[r²SCAN] sapphire (Al2O3), Zn substituting for Al paired with Si substituting for Al: transition level above valence band (+2/+1) = -0.20 eV, transition level above valence band (+1/0) = 0.30 eV, transition level above valence band (0/-2) = 6.62 eV
[HSE06] 4H-CSi, Al substituting for Si: transition level above valence band (0/-1) = 0.16 eV, transition level below conduction band (0/-1) = 2.98 eV; vs expt.: CSi (4H, P63mc): defect level above the valence band 190 meV (for Al, shallow acceptor), defect level above the valence band 200 meV (for Al, shallow acceptor)
[r²SCAN with HSE06 band edges] BaCu2S4Sn (P3_121), Ba-on-Cu antisite: transition level above valence band (+1/-1) = 1.25 eV, transition level below conduction band (+1/-1) = 0.36 eV
[DD-RSH-CAM] H-LaBO3 (P21/m), Mg on La's site (remark: further charges may be stable): transition level above valence band (0/-1) = 1.90 eV, transition level below conduction band (0/-1) = 6.22 eV
[r²SCAN with HSE06 band edges] MgSn(BO3)2 (R-3), O vacancy (remark: further charges may be stable): transition level above valence band (+2/0) = 2.83 eV, transition level below conduction band (+2/0) = 3.01 eV
[r²SCAN+rVV10 with HSE06 band edges] Se8Sn2Zr3 (C2/m), vanadium substituting for Zr, Wyckoff site 4h, x = 0, y = 0.26, z = 0.5 (remark: further charges may be stable): transition level above valence band (0/-1) = 0.08 eV, transition level below conduction band (0/-1) = 0.82 eV, transition level above valence band (-1/-2) = 0.50 eV, transition level below conduction band (-1/-2) = 0.40 eV
[r²SCAN with HSE06 band edges] Cd2Na14O9 (P-3), Na interstitial: transition level above valence band (+1/0) = 2.79 eV, transition level below conduction band (+1/0) = 0.09 eV
[HSE06] InSiS3 (C2/m), S vacancy, site 4i at 0.43 0 0.74: transition level above valence band (0/-1) = 1.69 eV, transition level below conduction band (0/-1) = 0.60 eV, transition level above valence band (-1/-2) = 1.94 eV, transition level below conduction band (-1/-2) = 0.35 eV
[HSE06] OSeTh (P4/nmm), Y substituting for Th: transition level above valence band (0/-1) = 0.01 eV, transition level below conduction band (0/-1) = 1.60 eV
[DD-RSH-CAM] AsMg2N3 (Cmc2_1), Li substituting for Mg (remark: further charges may be stable): transition level above valence band (0/-1) = 1.52 eV, transition level below conduction band (0/-1) = 3.43 eV
[HSE06] IrSSi (P2_1/c), Si vacancy: transition level above valence band (-2/-3) = 1.74 eV, transition level below conduction band (-2/-3) = 0.07 eV
[r²SCAN] hafnon (HfO4Si), O vacancy paired with N substituting for O: transition level above valence band (+3/+2) = -0.10 eV, transition level above valence band (+2/+1) = 1.14 eV, transition level above valence band (+1/-1) = 2.87 eV, transition level above valence band (-1/-3) = 5.87 eV
[r²SCAN+rVV10 with HSE06 band edges] SiAs4Se8 (F-43m), F on Se's site, site 16e at 0.12 0.12 0.12: transition level above valence band (+1/-1) = 0.93 eV, transition level below conduction band (+1/-1) = 0.10 eV
[HSE06] Mg4N4Ti (P-1), O substituting for N, crystallographic site 2i, (x, y, z) = (0.34, 0.32, 0.53) (remark: further charges may be stable): transition level above valence band (+1/0) = 2.74 eV, transition level below conduction band (+1/0) = 0.04 eV
[HSE06] BeCdGe2P4 (I-4), Ge on Be's site (remark: further charges may be stable): transition level above valence band (+2/+1) = 1.05 eV, transition level below conduction band (+2/+1) = 0.67 eV, transition level above valence band (+1/0) = 1.32 eV, transition level below conduction band (+1/0) = 0.40 eV
[HSE06] CuGaSTe (Cc), vanadium substituting for Cu: transition level above valence band (+1/0) = 1.42 eV, transition level below conduction band (+1/0) = 0.20 eV
[r²SCAN] amorphous Al25Hf12.5O62.5, Co substituting for Hf, average over sites (remark: the same calculation in HSE06 failed its lab check; a learned potential made the glass): transition level above valence band (+1/0) = 0.37 eV, transition level above valence band (0/-1) = 0.69 eV, transition level above valence band (-1/-2) = 2.02 eV, transition level above valence band (-2/-3) = 4.41 eV, transition level above valence band (+1/-1) = 0.53 eV
[r²SCAN] monoclinic HfO2 (P2_1/c), Cu interstitial defect paired with N substituting for O (remark: the host may rearrange around N_O–Cu_i(-2)): transition level above valence band (0/-2) = 4.37 eV
[r²SCAN with HSE06 band edges] 4H-AlN, Si substituting for N, Wyckoff site 2a, x = 0, y = 0, z = 0.31 (remark: further charges may be stable): transition level above valence band (+3/+2) = 1.35 eV, transition level below conduction band (+3/+2) = 3.96 eV, transition level above valence band (+2/+1) = 2.04 eV, transition level below conduction band (+2/+1) = 3.26 eV, transition level above valence band (+1/0) = 2.04 eV, transition level below conduction band (+1/0) = 3.26 eV
[HSE06] ordered Hf0.5Zr0.5O2 (Pc), Ta substituting for Hf paired with Sc substituting for Hf, ordered alloy phase (remark: some electrons of Sc_Hf–Ta_Hf(-4) may be the host's own): transition level above valence band (-1/-4) = 5.21 eV, transition level below conduction band (-1/-4) = 0.37 eV
[HSE06] amorphous O60Y40, Mo substituting for Y, average over sites (remark: this method failed its lab check; a learned potential made the glass): transition level above valence band (0/-1) = 4.33 eV, transition level below conduction band (0/-1) = 0.86 eV
[r²SCAN with HSE06 band edges] ordered Cd0.75Zn0.25S (P-43m), H interstitial defect: transition level above valence band (+1/-1) = 2.08 eV, transition level below conduction band (+1/-1) = 0.26 eV
[r²SCAN with HSE06 band edges] AsBe2Ge2P3 (C2), Ge vacancy (remark: further charges may be stable): transition level above valence band (+1/0) = 0.24 eV, transition level below conduction band (+1/0) = 1.24 eV
[r²SCAN with HSE06 band edges] orthorhombic MgO3Si perovskite, Si-on-Mg antisite (remark: further charges may be stable): transition level above valence band (+2/+1) = 4.88 eV, transition level below conduction band (+2/+1) = 3.05 eV, transition level above valence band (+1/0) = 5.45 eV, transition level below conduction band (+1/0) = 2.48 eV, transition level above valence band (0/-2) = 7.10 eV, transition level below conduction band (0/-2) = 0.83 eV
[r²SCAN with HSE06 band edges] β-O7Si2Y2 (C2/m), Ni substituting for Y: transition level above valence band (+1/0) = 0.86 eV, transition level below conduction band (+1/0) = 5.74 eV, transition level above valence band (0/-1) = 1.55 eV, transition level below conduction band (0/-1) = 5.05 eV, transition level above valence band (-1/-2) = 5.51 eV, transition level below conduction band (-1/-2) = 1.08 eV
[HSE06] Cu2MgSiTe3S (Cm), Te vacancy, site 2a at 0.63 0 0.2 (remark: further charges may be stable): transition level above valence band (+2/+1) = 0.18 eV, transition level below conduction band (+2/+1) = 1.54 eV, transition level above valence band (+1/0) = 0.27 eV, transition level below conduction band (+1/0) = 1.45 eV
[r²SCAN with HSE06 band edges] O3ScY (Ibca), N substituting for O, site (0.12, 0.11, 0.16), multiplicity 16, Wyckoff letter f: transition level above valence band (+3/+2) = 1.14 eV, transition level below conduction band (+3/+2) = 4.48 eV, transition level above valence band (0/-1) = 2.42 eV, transition level below conduction band (0/-1) = 3.20 eV
[HSE06] zinc-blende MgSe, Se interstitial: transition level above valence band (+2/+1) = 0.38 eV, transition level below conduction band (+2/+1) = 3.29 eV, transition level above valence band (+1/0) = 0.61 eV, transition level below conduction band (+1/0) = 3.05 eV, transition level above valence band (0/-2) = 3.51 eV, transition level below conduction band (0/-2) = 0.15 eV
[HSE06] O15Pb5Ti4Zr (Cmm2), O vacancy, Wyckoff 2b, (x, y, z) = (0, 0.5, 0.89) (remark: further charges may be stable): transition level above valence band (+2/+1) = 2.66 eV, transition level below conduction band (+2/+1) = 0.55 eV, transition level above valence band (+1/0) = 2.86 eV, transition level below conduction band (+1/0) = 0.34 eV
[HSE06] O6SbScTi (P-31c), W substituting for Sb: transition level above valence band (+1/0) = 3.47 eV, transition level below conduction band (+1/0) = 0.96 eV, transition level above valence band (0/-1) = 3.69 eV, transition level below conduction band (0/-1) = 0.74 eV
[r²SCAN with HSE06 band edges] scheelite LuO4V, Si substituting for vanadium (remark: further charges may be stable): transition level above valence band (0/-1) = 1.18 eV, transition level below conduction band (0/-1) = 2.99 eV
[r²SCAN+rVV10 with HSE06 band edges] Ag2BeSe4Sn (I-42m), Li substituting for Be: transition level above valence band (0/-1) = 0.13 eV, transition level below conduction band (0/-1) = 0.59 eV